Computed values

HSE06 gives BrNb24Te7 (Cmmm, orthorhombic) (far pair) (remark: doubtful: it includes the strain energy of another functional's geometry) an E_int of the pair (< 0 for attraction) of 0.093 eV.
HSE06 predicts that Re2Te12Zr13 (I4, tetragonal) (middle pair) (remark: doubtful: it includes the strain energy of another functional's geometry) has an E_int of the pair (< 0 for attraction) of -0.248 eV.